r2SCAN gives YMgPdPt intermetallic (F-43m, no. 216) a calculated band gap E_g of 0.00 eV.
r2SCAN gives MgCo2Sn4 intermetallic (R-3m, no. 166) a shortest Co–Sn bond length of 2.62 Å and a shortest Mg–Co bond length of 2.72 Å.